First-principles data

[r2SCAN+rVV10+SOC] Au₂AgSn in No. 187: conventional cell volume (4 atoms) = 84.60 Å³, volume per atom = 21.15 Å³
[r2SCAN+rVV10] Ga8BiAs7 in F-43m: conventional cell volume = 1506 Å³, number of formula units Z = 4
[GGA-PBEsol] MnFe₅Ni₆ in No. 123: conventional cell volume (12 atoms) = 128.5 Å³, volume per atom = 10.71 Å³
[PET-OMat-S (machine-learned potential)] YAu4In in F-43m: conventional cell volume (Z = 4) = 497.5 Å³
[GGA-PBEsol] Ca₄Cu₈PbGeAs₆ in No. 121: conventional cell volume = 709.2 Å³, number of atoms in the cell = 40
[GGA-PBEsol] Mn2Cu3Al in P4mm: conventional cell volume = 74.04 Å³, number of atoms in the cell = 6
[PBE+U] K₃Fe₂O₄ in No. 43: conventional cell volume (72 atoms) = 1209 Å³
[PET-OMAD-S (machine-learned potential)] Mg₃HgZn₄S₈ in No. 160: conventional cell volume (hexagonal axes) = 1014 Å³, number of formula units Z = 3
[HSEsol] K₅Pb₃CuI₁₂ in No. 1: conventional cell volume = 973.8 Å³, number of atoms in the cell = 21
[r²SCAN] TaH₂ (tantalum dihydride) in No. 62: conventional cell volume = 90.72 Å³, number of formula units Z = 4
[LAK] argyrodite-type Li₆PSe₅Cl: conventional cell volume = 1262 Å³, number of atoms in the cell = 52
[RPBE] MgZn2Se3 in Imm2: conventional cell volume (Z = 2) = 307.1 Å³, volume per atom = 25.59 Å³
[HSEsol] LiGaSiS₄ in No. 82: conventional cell volume = 290.4 Å³, number of atoms in the cell = 14
[GGA-PBEsol] BaCu₂PAs in No. 107: conventional cell volume (10 atoms) = 193.1 Å³
[PBE+U] Mn2FeV2O8 in Cmce: conventional cell volume (Z = 4) = 642.2 Å³
[GGA-PBEsol] Si₃Sn in No. 139: conventional cell volume = 140.8 Å³, number of formula units Z = 2